{"compound": "CaPdZn2", "space_group": "Pnma", "method": "DFT (r2SCAN)", "Fermi-level DOS projected onto Ca 3d orbitals (per eV per Ca atom)": 0.50, "Fermi-level DOS projected onto Pd 4d orbitals (per eV per Pd atom)": 0.15, "Fermi-level DOS projected onto Zn 3d orbitals (per eV per Zn atom)": 0.007}